Computed values

DFT (r2SCAN) run on BaPtO3 (barium platinate) [#186], (10-10) facet, Ba-terminated, with O beneath finished: outward relaxation of surface Ba atoms relative to the slab center = -0.27 Å